Calculated properties

At the HSE12s level, TaNbSi₂C₄ [P3m1] shows a unit cell volume of 97.14 Å³ and a number of formula units Z of 1.
According to DFT (r2SCAN), D023 hafnium trialuminide has a unit cell volume of 269.1 Å³, a number of formula units Z of 4 and a volume per atom of 16.82 Å³.
According to PET-OMAD-S (machine-learned potential), Nb₅As₄ [I4/m] has a cell volume of 331.1 Å³ and a number of atoms in the cell of 18.
According to DFT (r2SCAN), RbAgSc₂S₄ [P6̄m2] has a unit cell volume (Z = 1) of 175.0 Å³.
At the HISS level, MgYSn₂ [P4/mmm] shows a unit cell volume (Z = 1) of 97.81 Å³.
At the DFT (r2SCAN) level, ordered Mg₀.₅Zn₀.₅S [I4̄2d] shows a unit-cell volume of 336.8 Å³, a number of atoms in the cell of 16 and a volume per atom of 21.05 Å³.
At the DFT-LDA level, LiCdPtSn [F4̄3m] shows a unit-cell volume of 265.6 Å³ and a number of formula units Z of 4.
According to MACE-MPA-0 (machine-learned potential), ZrVN [Pmn21] has a unit cell volume (Z = 2) of 79.28 Å³.
At the EAM (force field) level, Fe₇Pt₈Ni [Cmmm] shows a volume of the unit cell of 409.9 Å³ and a number of atoms in the cell of 32.
At the MACE-MPA-0 (machine-learned potential) level, Fe3Pb [P63/mmc] shows a unit-cell volume (8 atoms) of 124.4 Å³.
At the DFT (r2SCAN) level, BaIr₂As₂ [I4/mmm] shows a volume of the unit cell of 214.9 Å³ and a number of formula units Z of 2.
According to HSE12, MgCdZn2 [I4/mmm] has a unit cell volume of 146.6 Å³ and a number of atoms in the cell of 8.
At the DFT (r2SCAN) level, Ba₂PdThO₆ [R3̄] shows a unit cell volume (hexagonal axes, 30 atoms) of 462.9 Å³.
At the MS0 level, Pt₇Al [Fm3̄m] shows a unit cell volume (Z = 4) of 464.7 Å³.
According to r2SCAN+rVV10, Mg₅CrAs₄ [P3̄m1] has a cell volume V of 205.9 Å³, a number of atoms in the cell of 10 and a volume per atom of 20.59 Å³.
At the MACE-MPA-0 (machine-learned potential) level, Mo₄Al₃ [Fmmm] shows a unit-cell volume (28 atoms) of 430.6 Å³.
At the r2SCANh level, KSb₅S₈ [Pc] shows a conventional cell volume (56 atoms) of 1528 Å³ and a volume per atom of 27.28 Å³.
At the DFT (PBE) level, griceite (lithium fluoride) shows a volume of the conventional unit cell of 68.15 Å³ and a number of formula units Z of 4.
At the DFT (r2SCAN) level, LiCuMgF6 [P-31c] shows a unit cell volume of 179.5 Å³, a number of formula units Z of 2 and a volume per atom of 9.970 Å³.
According to r2SCAN+rVV10, dilithium tetrafluoroberyllate [R3̄] has a cell volume V (hexagonal axes, Z = 18) of 1332 Å³.
According to DFT (PBEsol), SnSiGe₂O₈ [C2] has a unit-cell volume (24 atoms) of 367.5 Å³.
At the PET-OMAD-S (machine-learned potential) level, Sc₂PdSi₂ [P4/mbm] shows a unit cell volume (Z = 2) of 165.2 Å³ and a volume per atom of 16.52 Å³.
At the DFT (PBEsol) level, WGa [I4₁/amd] shows a volume of the conventional unit cell (Z = 8) of 240.8 Å³.
According to vdW-DF2, RbClO3 [R3m] has a cell volume V (hexagonal axes, Z = 3) of 273.2 Å³.